Calculated properties

compound & symmetry & theory & result \\
\hline
Mg$_{6}$CdIn & P$\bar{6}$m2, #187 & r2SCAN & unit-cell volume (8 atoms) 174.4 Å³ \\
Zr$_{12}$CdTlC$_{6}$Te$_{4}$ & P3, #143 & r2SCAN & unit-cell volume (24 atoms) 439.2 Å³ \\
Y2CuAg & P4/mmm & r2SCAN & unit-cell volume (4 atoms) 89.08 Å³ \\
PtGe3O8 & P2 & r2SCAN & unit-cell volume 114.6 Å³; number of atoms in the cell 12 \\
PdPbF6 & R-3m & HSE06 & unit-cell volume (hexagonal axes, Z = 3) 328.4 Å³ \\
GaAlN$_{2}$ & P3m1, #156 & PET-MAD-S 1.6 (machine-learned potential) & unit-cell volume 43.62 Å³; number of formula units Z 1; volume per atom 10.90 Å³ \\
ScCu$_{2}$InO$_{4}$ & P$\bar{3}$m1, #164 & PBE+U & unit-cell volume 109.2 Å³; number of atoms in the cell 8 \\
CaAl2Si2-type BaMg$_{2}$As$_{2}$ & P$\bar{3}$m1, #164 & LDA & unit-cell volume 128.4 Å³; number of atoms in the cell 5; volume per atom 25.69 Å³ \\
Er$_{2}$Os$_{3}$Ga$_{10}$ & P4/mbm, #127 & r2SCAN & unit-cell volume 492.9 Å³; number of atoms in the cell 30 \\
TiGaSn & Cmmm, #65 & r2SCAN & unit-cell volume (Z = 4) 222.8 Å³ \\
AuInSb$_{2}$ & P4mm, #99 & HISS+SOC & unit-cell volume 96.51 Å³; number of formula units Z 1 \\
C$_{3}$Si$_{5}$ & P3m1, #156 & PET-OMAD-S (machine-learned potential) & unit-cell volume 92.48 Å³; number of atoms in the cell 8 \\